Calculated properties

intermetallic ThNi4Cd (F-43m) | r²SCAN | energy above hull 6 meV/atom | cohesive energy 4.59 eV/atom | states at Fermi level 0.40 per eV per atom | unenhanced Sommerfeld coefficient 5.70 mJ/(mol K²) | density 10.79 g/cm³ | formation energy with spin-orbit coupling -0.332 eV/atom